{"compound": "AlGa4PAs4", "space_group": "R3m", "method": "GFN1-xTB (tight binding)", "cell volume V (hexagonal axes) [Å³]": 696.0, "number of atoms in the cell": 30, "volume per atom [Å³]": 23.20}
{"compound": "Ti3NbSi4", "space_group": "Pm", "method": "HSE06", "volume of the conventional unit cell [Å³]": 117.6, "number of atoms in the cell": 8}
{"compound": "ZrMnCo4Ga2", "space_group": "R-3m", "method": "r2SCAN", "unit-cell volume (hexagonal axes) [Å³]": 301.9, "number of atoms in the cell": 24, "volume per atom [Å³]": 12.58}
{"compound": "Hg2Cd3S2Te3", "space_group": "R3m", "method": "PBEsol", "unit cell volume (hexagonal axes, 30 atoms) [Å³]": 910.4, "volume per atom [Å³]": 30.35}
{"compound": "Cd2STe", "space_group": "P3m1", "method": "LDA", "conventional cell volume (4 atoms) [Å³]": 115.1}
{"compound": "CdHgMgS3", "space_group": "Imm2", "method": "PET-OMAD-S (machine-learned potential)", "cell volume V (Z = 2) [Å³]": 289.5}
{"compound": "GaRh2LaSi", "space_group": "I4mm", "method": "r2SCAN", "unit cell volume [Å³]": 182.6, "number of atoms in the cell": 10}
{"compound": "NbNaS2", "space_group": "P63/mmc", "method": "WC", "volume of the unit cell [Å³]": 141.8, "number of atoms in the cell": 8}